CrSn2 (P6222), +0.75% biaxial strain in the (0001) plane / v2-sregTM / net magnetization: 0.88 Bohr magnetons per atom
NbMoRuPt (Pmmm) / HSE06 (remark: doubtful: it includes the strain energy of another functional's geometry) / formation energy: -0.39 eV/atom
GaNi2Si (P4/mmm) / r2SCAN / density of states at the Fermi level: 0.24 per eV per atom
Pd5NbAs (P4/mmm) / r2SCAN / ⟨V_Bader⟩(Nb): 13.1 Å3 / ⟨V_Bader⟩(Pd): 16.7 Å3 / ⟨V_Bader⟩(As): 15.6 Å3
YLiKF5 (P21/c), Zr_Y center / r²SCAN with HSE06 band edges / (+/0) level relative to the valence band maximum: 7.25 eV / (+/0) level's depth below the conduction band minimum: 2.32 eV / (0/−) level relative to the valence band maximum: 9.37 eV / (0/−) level's depth below the conduction band minimum: 0.20 eV
HfMg2O4 (C2/m) / r2SCAN / Hf 5d electron count per atom (filled states): 1.7 / mean energy of the filled hafnium 5d states measured from the valence band edge: -3.00 eV / O 2p electron count per atom (filled states): 5.2 / mean energy of the filled oxygen 2p states measured from the valence band edge: -1.91 eV
SnSbO4 (Cmmm) / r2SCAN / energy spacing of the two uppermost valence bands: 2.98 eV
CdAg2SiSe2S2 (C2), F_S center / DD-RSH-CAM / (+/−) level relative to the valence band maximum: 1.72 eV / (+/−) level's depth below the conduction band minimum: 0.44 eV
Pb2HgBa4 (R-3m) / r2SCAN (remark: doubtful) / directionally averaged hole effective mass (harmonic mean): 0.848 m_e
Al6Cu2CoPt (P3m1) / vdW-DF-cx / density of electronic states g(E) within roughly 0.2 eV on either side of the Fermi level: 0.234 states/eV per atom
CsGdCdS3 (Cmcm) / r²SCAN+rVV10 / formation energy: -1.68 eV/atom
Hf3Ru4Sb (R-3m) / r2SCAN / maximum ρλ over the transport axes: 33.6 ×10⁻¹⁶ Ω m² / degree of transport spin polarisation: 70 %